Simulation summary

trigonal AgYSe₂ [P3m1] / r2SCAN+rVV10 / hull distance 33 meV/atom / cohesive energy (E_coh) 4.63 eV atom⁻¹ / mass per unit volume 5.67 g/cc [lab value: AgYSe2 (orthorhombic, AgErSe2 type, P212121): density 5.79 g/cm³ (X-ray density)]
rhombohedral Ca₃NaSi₈ [R3̄m] / r2SCAN / E_form -0.32 eV atom⁻¹
monoclinic GaFeMn₄ [C2/m] / r2SCAN / net spin moment 0.00 μB per atom
tetragonal Ir₅Ru₂Mn [I4/mmm] / r2SCAN / Fermi-level DOS including spin-orbit effects 0.80 per eV per atom / cohesive energy with SOC 6.07 eV atom⁻¹